Within BLYP, tetragonal LaNiGa₃ (I4mm, tetragonal) is found to have a DOS near EF (about ±0.2 eV) of 0.498 states/eV per atom. Within PBEsol, Co3NiAl6 (Amm2) (on the lattice of Ru3NiAl6) is found to have a DOS near EF (about ±0.2 eV) of 0.501 states/eV per atom, a spin polarisation in the vicinity of the Fermi level of -4.13 % and a maximum local spin moment of 0.638 Bohr magnetons. Within PBEsol, tetragonal ZrTa₂N (P4/nmm, tetragonal) is found to have a DOS near EF (about ±0.2 eV) of 0.638 states/eV per atom. Within r2SCAN, Mg3IrAu2 (P4/mmm) is found to have a DOS near EF (about ±0.2 eV) of 0.260 states/eV per atom, a polarization-averaged intraband plasma energy of 6.353 eV, an in-plane Drude plasma frequency of 6.087 eV, an intraband plasma energy for polarisation parallel to the c axis of 6.855 eV, a (ρλ)_avg over directions of 12.60 10⁻¹⁶ Ω m² and a (ρλ)_ab of 13.46 10⁻¹⁶ Ω m². Within optB88-vdW, tetragonal Ir₅Rh₄ (I4/mmm, tetragonal) is found to have a DOS near EF (about ±0.2 eV) of 0.995 states/eV per atom. A (110)-oriented slab of TaPt₅ (approx. thickness: 14 Å, orientation: {311} (parent cubic basis), substitution: Rh for outermost Pt) was studied in HSE06, where its DOS near EF (about ±0.2 eV) equals 0.535 states/eV per atom. Within mTASK, the (001) surface of LaPtGa2 (Cmcm) (8.6 Å film) is found to have a DOS near EF (about ±0.2 eV) of 0.734 states/eV per atom. tetragonal AgCdSeF (P4/nmm, tetragonal) was studied in optB88-vdW, where its DOS near EF (about ±0.2 eV) equals 0.139 states/eV per atom.